Simulation summary

According to DFT-HSE06, K2(ClF4)(HF2) in P-1 has a total moment μ_tot of 0.00 μB per formula unit.
At the DFT-r2SCAN level, MnCoF6 in R-3 (remark: not the ground state) shows a total moment μ_tot of 6.0 μB per formula unit.
At the DFT-r2SCAN level, PdSn2 in Pm-3m shows a total moment μ_tot of 0.00 μB per formula unit.
At the r²SCAN+rVV10 level, RbCeCoSe3 in Cmcm shows a total moment μ_tot of 0.00 μB per formula unit.